Computed values

Ba2Cu3O5 (Cmmm), at 600 K; r²SCAN; phonon frequency below which 50% of the heat is carried for a grain size of 100 nm: 80 cm⁻¹; phonon frequency below which 90% of the heat is carried for a grain size of 100 nm: 259 cm⁻¹
MgZnTeSe (R3m, #160); r²SCAN+rVV10 and r²SCAN; electron Fröhlich parameter αe: 0.424; e⁻ polaron binding energy: 14 meV; effective mass of the electron polaron: 0.17 m_0; hole Fröhlich parameter αh: 0.850; polaronic binding energy of a hole: 29 meV; effective mass of the hole polaron: 0.71 m_0
Th2NbB6C3 (P6/mmm, #191); r²SCAN; formation energy from the elements: -0.61 eV/atom
SiSn (Fmmm, #69), neutral Sn on the Si site, supercell of 48 atoms; optB86b-vdW; DOS within ~0.4 eV of EF: 0.144 states/eV per atom
sodium orthotantalate (C2/m, #12); HSE06+BSE; exciton binding energy (lowest direct state): 1.417 eV; real part of the complex refractive index at 589 nm with excitonic effects: 1.960
SrRhGa2 (Cmcm); r²SCAN; V/N: 21.2 Å³/atom
Sr2Pd4AlGe3 (P-4m2, #115); r²SCAN; C11: 140 GPa; C12: 51.5 GPa; C13: 81.2 GPa; C33: 125 GPa; C44: 43.1 GPa; C66: 22.0 GPa
Nb5Al2C2N (R-3m, #166); r²SCAN; D_calc: 6.765 g cm⁻³; nearest-neighbor distance averaged over all atoms: 2.321 Å; lattice constant a: 3.069 Å; c-axis lattice parameter: 50.26 Å; average distance from the Nb site to its first coordination shell: 2.200 Å
Zn2SnTe4 (P-42m, #111), p-type carriers; HSE06 with spin–orbit coupling; maximum PF/τ at 300 K with a Seebeck coefficient of at least 100 μV/K in magnitude: 4.2 ×10¹⁰ W/(m K² s); maximum PF/τ at 600 K with a Seebeck coefficient of at least 100 μV/K in magnitude: 20 ×10¹⁰ W/(m K² s)
La2Al3Sn (Pmm2, #25); r²SCAN; worst-axis ρ0λ: 31.7 ×10⁻¹⁶ Ω m²
Ta2W2CN3 (P3m1, #156); MACE-MPA-0 (machine-learned potential); formation energy from the elements: -0.51 eV/atom
Pd6GaAl (Cmmm, #65); r²SCAN; bulk modulus: 171 GPa